1. Zr-Co-Sn compound Zr2Co3Sn2 (R3m): r2SCAN relative change in magnetic moment per unit volumetric strain, (dM/M)/(dV/V) 3.25, bulk modulus 133 GPa
2. TiGeSi2O8 (Immm): DSH calculated smallest valence-to-conduction band gap at the same k-point 4.985 eV
3. 2H-WSe2, W-site Ir (Ir_{W}): HSE06 luminescence band width at 300 K for capture of an electron by the defect with charge +1 0.16 eV
4. A15 Ta3Au: WC electronic density of states near the Fermi level (within about 0.4 eV) 1.121 states/eV per atom
5. Ca-La-Zn compound CaLa5Zn6 (Cmmm): r2SCAN bulk modulus K 47 GPa
6. Ag3AlF6 (C2/m): r2SCAN distance to the convex hull 1 meV/atom, cohesive energy per atom 4.01 eV per atom, crystallographic density Dx 5.99 g/cc
7. bismuth tin telluride (BiSn4Te7) (P-3m1): r2SCAN+rVV10 Re(ε) at 633 nm 11, imaginary part of the relative permittivity at 633 nm 30
8. HfIr3(110)/NaScO2(10-14), coincidence cell 2: r2SCAN+rVV10 with HSE06 band edges (remark: this method failed a lab check: a barrier's change between two metals on one substrate) Schottky barrier to the conduction band 2.45 eV, Schottky barrier to the valence band 3.34 eV
9. chiolite Na5Al3F14: r2SCAN electron band mass 0.57 m_e
10. lithium copper vanadium oxide (Li2CuVO4) (I-42m): r2SCAN+U volume 10.7 A^3/atom
11. Fd-3m ZrMo2(111) on R-3m Sr3P2O8(0001): r2SCAN+rVV10 minimum interfacial distance 2.35 angstrom, dipole potential step across the interface 4.44 eV
12. BaAg2SiSe2S2 (C2): r2SCAN+rVV10 and r2SCAN electron Fröhlich coupling constant 0.992, binding energy of the electron polaron 21 meV, e⁻ polaron eff. mass 0.29 m_e, Fröhlich electron-phonon coupling parameter for holes 1.27, polaron binding energy for holes 27 meV, hole effective mass including the polaron correction 0.51 m_e